Computed values

formula; symmetry; case; functional; Seebeck coefficient α for a doping density of 1e+18/cm³ at room temperature [uV/K]; Seebeck coefficient α for a doping density of 1e+19/cm³ at room temperature [uV/K]; Seebeck coefficient α for a doping density of 1e+20/cm³ at room temperature [uV/K]; Seebeck coefficient α for a doping density of 1e+21/cm³ at room temperature [uV/K]
Bi2Te2O7; C2/m; holes; HSE06 with spin–orbit coupling; 645; 447; 251; 75